crystal & space group & theory & result \\
\hline
rhombohedral Ca2YZn9 & #166 & r2SCAN & unit-cell volume (hexagonal axes, 36 atoms) 645.8 Å³ \\
rhombohedral Rb2Ni3O4 & #166 & r²SCAN+rVV10 & cell volume V (hexagonal axes) 412.3 Å³; number of formula units Z 3; volume per atom 15.27 Å³ \\
tetragonal SrNi2Ge2 & #139 & PBEsol & unit cell volume (10 atoms) 173.5 Å³ \\
YAu3 & Pmmn & r2SCAN & volume of the unit cell (Z = 2) 158.7 Å³; volume per atom 19.84 Å³ \\
CaCuO2 & Cmmm & MACE-MPA-0 (machine-learned potential) & conventional cell volume 193.2 Å³; number of formula units Z 4; volume per atom 12.07 Å³ \\
trigonal HgZrF6 & #163 & r2SCAN & volume of the conventional unit cell 258.7 Å³; number of atoms in the cell 16; volume per atom 16.17 Å³ \\
rhombohedral YMn2Co & #166 & r2SCAN & volume of the unit cell (hexagonal axes, 36 atoms) 610.6 Å³ \\
monoclinic CuAuInAlTe4 & #5 & HSE06 & volume of the conventional unit cell (Z = 2) 484.0 Å³ \\
EuGa3Al & I4mm & SevenNet-0 (machine-learned potential) & unit cell volume 211.0 Å³; number of atoms in the cell 10 \\
Fe32Ga4Al7Si21 & R3m & r2SCAN & cell volume V (hexagonal axes) 2028 Å³; number of atoms in the cell 192; volume per atom 10.56 Å³ \\
hexagonal RbKBa2Sb2 & #187 & SevenNet-l3i5 (machine-learned potential) & cell volume V (12 atoms) 487.8 Å³ \\
rhombohedral CsBrCl2 & #166 & HSE06 & unit cell volume (hexagonal axes) 422.9 Å³; number of formula units Z 3 \\
cubic RbCs2P & #225 & vdW-DF3-opt1 & cell volume 593.8 Å³; number of formula units Z 4; volume per atom 37.11 Å³ \\
monoclinic Zr2Pt2Te2SSe5 & #6 & r²SCAN+rVV10 & cell volume V 294.5 Å³; number of atoms in the cell 12 \\
TlNdS2 & R-3m & r²SCAN+rVV10 & cell volume V (hexagonal axes, 12 atoms) 332.2 Å³; volume per atom 27.68 Å³ \\
orthorhombic TaNb & #67 & AM05 & conventional cell volume (8 atoms) 141.2 Å³; volume per atom 17.65 Å³ \\
Ca2Pt3Ge & R-3m & r2SCAN & volume of the conventional unit cell (hexagonal axes, Z = 3) 332.5 Å³ \\
In2GaAlN4 & R3m & SevenNet-0+D3(BJ) (machine-learned potential) & cell volume (hexagonal axes) 318.7 Å³; number of formula units Z 3 \\
trigonal HfPt2S2Se4 & #156 & r²SCAN+D3(BJ) & unit-cell volume 196.2 Å³; number of atoms in the cell 9; volume per atom 21.80 Å³ \\
CeCu2Si2 & I4/mmm & HSE06 & unit cell volume (10 atoms) 167.5 Å³; volume per atom 16.75 Å³ \\
orthorhombic Mn2SiB & #31 & MACE-MPA-0 (machine-learned potential) & cell volume V (Z = 2) 80.96 Å³ \\
orthorhombic Sc4Pt7Si2 & #55 & r2SCAN & unit-cell volume (26 atoms) 422.0 Å³ \\
tetragonal Hg3ZnSe4 & #121 & optB88-vdW & cell volume (16 atoms) 457.8 Å³; volume per atom 28.61 Å³ \\
tetragonal CaClAt & #129 & r²SCAN+D3(BJ)-ATM & unit cell volume 179.1 Å³; number of formula units Z 2 \\
trigonal Cd2Pb2Se3Te & #156 & r2SCAN & volume of the conventional unit cell (8 atoms) 284.2 Å³ \\
tetragonal Zr2Ir3CuSi4 & #115 & PBEsol & volume of the unit cell (10 atoms) 153.5 Å³ \\
monoclinic FeNb3Se10 & #6 & r²SCAN+rVV10 & unit-cell volume (14 atoms) 304.4 Å³ \\
HfZr2 & Cmcm & r2SCAN & cell volume V (12 atoms) 276.7 Å³ \\
Pb4S3Te & P1 & LDA & unit cell volume 217.0 Å³; number of atoms in the cell 8; volume per atom 27.12 Å³ \\
tetragonal InGa2As3 & #119 & PET-MAD-S 1.6 (machine-learned potential) & volume of the conventional unit cell 295.7 Å³; number of formula units Z 2; volume per atom 24.64 Å³ \\
α-CoI2 & P-3m1 & r²SCAN+D4 & cell volume 93.57 Å³; number of atoms in the cell 3; volume per atom 31.19 Å³ \\
NbCrN2 & P-6m2 & PBEsol & unit cell volume 37.39 Å³; number of atoms in the cell 4; volume per atom 9.347 Å³ \\